spinel CdAl2S4 (Fd-3m) by r²SCAN → absolute ratio of negative- to positive-Grüneisen mode contributions to thermal expansion at 300 K, calculated with r²SCAN 3 %, mean linear thermal expansion coefficient at 300 K within the full quasi-harmonic approximation (r2SCAN) 8.6 10⁻⁶/K